Simulation summary

Compound  Space group  Method  Effective mass of holes within the layers [mₑ]  Valence-band density-of-states effective mass [mₑ]  N_v at 300 K [cm⁻³]  ΔE to next VB (same spin) [eV]  Energy distance to the opposite-spin VBM [eV]
triclinic InTiSn2Cl8  P-1  r2SCAN+U+rVV10  4.3  2.6  1e+20  0.16  0.22